Computed values

Crystal & Symmetry & Functional & Remark & Result \\
\hline
TaPt3 & P21/m & vdW-DF3-opt2 & - & volume of the conventional unit cell (Z = 4) 250.2 Å³ \\
AlTiAsO₆ & #102 & HSE06 & - & volume of the conventional unit cell (18 atoms) 168.7 Å³ \\
TiPd₂In & #123 & PBEsol & - & unit-cell volume 65.45 Å³; number of atoms in the cell 4 \\
rutile GeO₂ & - & PBEsol & - & volume of the unit cell (Z = 2) 56.91 Å³ \\
In2S3 & Cm & r²SCAN & - & cell volume V 238.5 Å³; number of atoms in the cell 10; volume per atom 23.85 Å³ \\
CsMgAuS2 & Cmme & PET-OMat-S (machine-learned potential) & - & cell volume V 568.0 Å³; number of formula units Z 4; volume per atom 28.40 Å³ \\
HfZr₂Pt & #44 & r²SCAN & - & unit cell volume 161.1 Å³; number of atoms in the cell 8 \\
Y₄NBr₃Cl₂ & #12 & r2SCAN+rVV10 & - & cell volume V (Z = 2) 480.2 Å³ \\
MoMnAs & #216 & PBEsol & - & unit cell volume (Z = 4) 173.8 Å³ \\
PbSi₇ & #160 & GFN1-xTB (tight binding) & - & unit cell volume (hexagonal axes) 578.9 Å³; number of formula units Z 3 \\
V₆AlSn & #143 & PET-MAD-S 1.6 (machine-learned potential) & - & unit cell volume (Z = 3) 346.7 Å³; volume per atom 14.45 Å³ \\
Mg₂ZnAs₂ & #156 & r²SCAN & - & unit-cell volume 99.75 Å³; number of atoms in the cell 5; volume per atom 19.95 Å³ \\
tetragonal LaOCl & #129 & r²SCAN & - & volume of the conventional unit cell 118.6 Å³; number of formula units Z 2 \\
LuNiC₂ & #129 & HSE06 & - & unit-cell volume 87.44 Å³; number of atoms in the cell 8 \\
K₅Na₃S₄ & #215 & PET-OMAD-S (machine-learned potential) & - & unit cell volume 352.9 Å³; number of formula units Z 1; volume per atom 29.41 Å³ \\
La₂Ni₃MnSn₄ & #115 & PBEsol & not the ground state & volume of the conventional unit cell 202.7 Å³; number of atoms in the cell 10 \\
C₆H₆BIO₂ & #2 & HSE06+D3 & - & unit cell volume 386.3 Å³; number of formula units Z 2; volume per atom 12.07 Å³ \\
HgZnS₂ & #156 & SevenNet-0 (machine-learned potential) & - & unit cell volume (4 atoms) 94.01 Å³ \\
Pt₂Cd₂SeTe₃ & #139 & PET-MAD-S 1.6 (machine-learned potential) & - & cell volume 376.1 Å³; number of formula units Z 2 \\
Zr4N & Cmce & PBEsol & - & unit cell volume 376.0 Å³; number of atoms in the cell 20 \\
OsFeNi4 & Pmmm & MACE-MPA-0 (machine-learned potential) & - & volume of the unit cell (Z = 1) 70.28 Å³; volume per atom 11.71 Å³ \\
C40 TiSi2 & P6222 & r2SCAN+SOC & - & cell volume V 125.8 Å³; number of formula units Z 3 \\
GeSi₁₁ & #156 & GFN1-xTB (tight binding) & - & cell volume V 265.8 Å³; number of formula units Z 1 \\
Cs₂CoF₆ & #225 & r²SCAN & - & cell volume (Z = 4) 705.2 Å³ \\
TiWAu & #164 & LDA & - & unit cell volume 94.04 Å³; number of atoms in the cell 6 \\
ZnCdSn₆Te₈ & #139 & r²SCAN & - & conventional cell volume (32 atoms) 981.4 Å³ \\
Cu2MoO5 & C2/m & r2SCAN+rVV10 & - & unit-cell volume 415.4 Å³; number of atoms in the cell 32 \\
Heusler MnCo2Si & Fm-3m & vdW-DF-cx & - & unit cell volume 173.0 Å³; number of atoms in the cell 16 \\
CsK₃Se₆ & #8 & PBE & - & unit cell volume 683.8 Å³; number of formula units Z 2 \\
CrPt₂Al & #123 & r²SCAN & - & cell volume V (4 atoms) 58.47 Å³ \\
TlVO₃ & #62 & r²SCAN & - & volume of the conventional unit cell 367.6 Å³; number of formula units Z 4; volume per atom 18.38 Å³ \\
CuNi₇C₂ & #123 & LDA & - & unit-cell volume (Z = 1) 98.01 Å³ \\